DFT results

DFT (r2SCAN) gives KIrO2 (potassium iridium oxide) (#164) an electron effective mass of 0.94 m0.
DFT (r2SCAN) gives In6P5Sb (#21) an electron effective mass of 0.06 m0.
SG4 gives C2H3AgClN (#11) an electron effective mass of 2.18 m0.
r2SCAN+rVV10 gives Na3PrAc2Te6 (C2/m) an electron effective mass of 0.47 m0.
r2SCAN+U predicts that BaCo2P2O8 (#147) has an electron effective mass of 8.70 m0.
DFT (PBEsol) gives SrAuH3 (strontium gold hydride) (#160) an electron effective mass of 0.26 m0.
DFT (PBEsol) predicts that BaLiBi (P63/mmc) has an electron effective mass of 0.30 m0.
r2SCAN+U gives MnFe3P4O16 (#6) an electron effective mass of 2.70 m0.
HSE06+D3 predicts that Al2Ga6Se5S3 (#156) ((0001) biaxial strain, ε∥ = +3%, ε⊥ = 0) (remark: doubtful) has an electron effective mass of 0.20 m0.
DFT (PBEsol) predicts that Mg2CdGeO4 (Cm) (remark: doubtful: the gap is so narrow that the bands may be inverted) has an electron effective mass of 0.44 m0.
r2SCAN+U predicts that TlMnInF6 (thallium manganese indium fluoride) (#163) has an electron effective mass of 0.63 m0.
DFT (r2SCAN) gives Cs2SrTe2O6 (#166) an electron effective mass of 1.90 m0.
DFT (r2SCAN) predicts that Na4H2O (#55) has an electron effective mass of 0.53 m0.
r2SCAN+rVV10 predicts that Mg2CdSb2 (P3m1) has an electron effective mass of 0.17 m0.
DFT (PBEsol) predicts that Y6ScInN8 (P2/m) has an electron effective mass of 0.21 m0.
DFT (r2SCAN) predicts that Sr2AmO4 (strontium americium oxide) (#55) has an electron effective mass of 4.10 m0.
DFT (PBEsol) predicts that Al4InAs4Sb (#44) has an electron effective mass of 0.11 m0.
DFT (r2SCAN) predicts that CuBC4N4 (#215) has an electron effective mass of 2.58 m0.
r2SCAN+rVV10 predicts that Cs2PuI2Cl4 (C2/m) has an electron effective mass of 13.00 m0.
r2SCAN+rVV10 predicts that Cs2RbHg2Br7 (cesium rubidium mercury bromide) (#139) has an electron effective mass of 0.34 m0.
rev-vdW-DF2 predicts that a two-dimensional structure of AgP2BiSe6 (#148) (1 monolayer) has an electron effective mass of 0.19 m0.
r2SCAN+rVV10 predicts that C6H12N2PdS4 (#2) (external pressure of 6 GPa) (remark: doubtful) has an electron effective mass of 2.07 m0.
r2SCAN+rVV10 gives K2BrCl8 (#2) an electron effective mass of 5.70 m0.
r2SCAN+U gives MnAl2Sb2(PO4)6 (R-3) an electron effective mass of 1.10 m0.
r2SCAN+U+rVV10 gives LiTlMoCl6 (lithium thallium molybdenum chloride) (#5) an electron effective mass of 2.10 m0.
DFT (r2SCAN) gives Tl2AgInF6 (thallium silver indium fluoride) (#225) an electron effective mass of 0.65 m0.
DFT (r2SCAN) predicts that Mg6GeO8 (Fm-3m) has an electron effective mass of 0.38 m0.
r2SCAN+rVV10 predicts that TlAgInCl6 (thallium silver indium chloride) (#5) has an electron effective mass of 16.00 m0.
DFT (r2SCAN) gives SrPH (#160) an electron effective mass of 0.41 m0.
optB88-vdW predicts that C6H6O4 (#4) (external pressure of 4 GPa) has an electron effective mass of 1.81 m0.
MS1 predicts that ZnInAlSe4 (zinc indium aluminum selenide) (#82) has an electron effective mass of 0.18 m0.
rVV10 gives C10H7Br2NO3S (#2) (remark: doubtful) an electron effective mass of 7.79 m0.